Within r2SCAN, AcNi2Sb2 (P4/nmm, #129) is found to have a volume of the conventional unit cell (10 atoms) of 212.0 Å³.

Al2Ti (Fm-3m, #225) was studied in EAM (force field), where its unit cell volume (12 atoms) equals 252.3 Å³.